DFT results

Crystal, Space group, Method, Result
orthorhombic SbTe3, Pmmm, r2SCAN+rVV10, CIELAB lightness 96; CIELAB a* 0.00; CIE 1976 b* coordinate 0.00; C*_ab 0.00
monoclinic K2LiInMo3O12, P2_1, DFT-r2SCAN, Bader partial charge averaged over K sites 0.89 e; Bader partial charge averaged over Li sites 0.92 e; Bader partial charge averaged over In sites 2.08 e; Bader partial charge averaged over Mo sites 2.73 e; Bader partial charge averaged over O sites -1.08 e
La4SeS3, Cmmm, r2SCAN+rVV10, G 40.2 GPa; Young's modulus (Y) 104 GPa; Poisson's ratio (μ) 0.29; theoretical density 5.84 g cm⁻³; bulk modulus 83.5 GPa; universal anisotropy index A^U 2.8
Y2Rh4Ge3, Cmce, DFT-r2SCAN, unscreened free-electron (Drude) plasma energy 2.57 eV; minimum unscreened plasma energy over polarizations 2.23 eV; lowest bulk plasmon energy 16.89 eV; solar energy absorption of an opaque layer 44 %; visible light transmittance of a 10 nm film 22 %; energy width ΔE of the hyperbolic window 0.00 eV